- Y2In3PaTe6 (yttrium indium protactinium telluride) (space group C2/m): r2SCAN+rVV10 DOS at the Fermi level (SOC included) 0.33 per eV per atom